* In in Im-3m: PET-MAD-S 1.6 (machine-learned potential) unit cell volume 52.85 Å³, number of atoms in the cell 2
* In2GaAlAs3P in #8: DFT (PBEsol) unit cell volume 394.0 Å³, number of formula units Z 2
* AlF3 in Pm-3m: DFT (PBEsol) unit cell volume 46.78 Å³, number of formula units Z 1
* NbVPd2 in #123: optB88-vdW unit cell volume (4 atoms) 61.14 Å³
* TiVN in #156: MACE-MPA-0 (machine-learned potential) unit cell volume 34.28 Å³, number of atoms in the cell 3
* TiW in Pm-3m: DFT (PBE) unit cell volume (Z = 1) 32.08 Å³, volume per atom 16.04 Å³
* CuInSiGeO6 in #146: r2SCAN+rVV10 unit cell volume (hexagonal axes) 279.6 Å³, number of formula units Z 3, volume per atom 9.320 Å³
* CaYIrRh3 in R3m: DFT (PBEsol) unit cell volume (hexagonal axes) 310.5 Å³, number of atoms in the cell 18, volume per atom 17.25 Å³
* Sn2GeN in #194: DFT (PBEsol) unit cell volume (8 atoms) 147.1 Å³, volume per atom 18.38 Å³
* Nb2MnB2 in #127: r2SCAN meta-GGA unit cell volume 115.1 Å³, number of atoms in the cell 10
* Sr2HgS3 in #63: r2SCAN meta-GGA unit cell volume (Z = 8) 1327 Å³
* Sn4PbSiN2 in P2/m: r2SCAN meta-GGA unit cell volume 159.7 Å³, number of formula units Z 1
* V3Cu in #65: PET-OMat-S (machine-learned potential) unit cell volume 104.3 Å³, number of formula units Z 2
* Ac4Be3O9 in #155: r2SCAN meta-GGA unit cell volume (hexagonal axes, 48 atoms) 670.6 Å³
* Ge3S2Se in #139: DFT-LDA unit cell volume (Z = 2) 232.7 Å³, volume per atom 19.39 Å³
* HfVS4 in #166: DFT (PBE) unit cell volume (hexagonal axes, 18 atoms) 331.4 Å³